- gold indium silicide Au5InSi (space group P4/mmm), (111)-oriented surface: r2SCAN meta-GGA surface energy σ 0.7 J/m2
- C13H16O3 (space group P21): r2SCAN+rVV10 hole effective mass at 3 degrees from the crystallographic a direction 5.5 m0, hole mass along the b-axis 26 m0
- vacancy-ordered double perovskite PtRb2Br6: r2SCAN+rVV10 shifted to the HSE06 gap α_dir(589 nm) 0.00 per μm, maximum theoretical PV efficiency for a 0.5-micrometer-thick absorber (direct absorption only) 7.5 %
- Ca-Y-Ga compound Ca2YGa6 (space group P6/mmm): r2SCAN meta-GGA real part of the relative permittivity at 633 nm -0.83, ε_2 at 633 nm 21
- ordered In1.5Al0.5F3 (space group Fmmm), conduction electrons: r2SCAN with spin–orbit coupling 300 K Seebeck coefficient when doped to 1e+18 carriers per cubic centimeter -570 uV/K, 300 K Seebeck coefficient when doped to 1e+19 carriers per cubic centimeter -372 uV/K, 300 K Seebeck coefficient when doped to 1e+20 carriers per cubic centimeter -183 uV/K, 300 K Seebeck coefficient when doped to 1e+21 carriers per cubic centimeter -46 uV/K
- Ca-Mg-Ir compound CaMg2Ir (space group Pnma): r2SCAN meta-GGA main component V_zz of the EFG tensor at Ca 3.73 ×10²¹ V/m², EFG asymmetry (Ca) 0.89, magnitude of C_Q(Ca) 3.68 MHz, highest pure quadrupole resonance frequency of calcium 0.721 MHz, main component V_zz of the EFG tensor at Mg 2.42 ×10²¹ V/m², EFG asymmetry (Mg) 0.74
- Li4AgCrCl8 (space group Cmmm): r2SCAN+U atomic volume 20 A^3/atom
- rubidium tungsten oxide Rb2W2O7 (space group Pbam): HSE06 hybrid DFT theoretical energy band gap 3.4 eV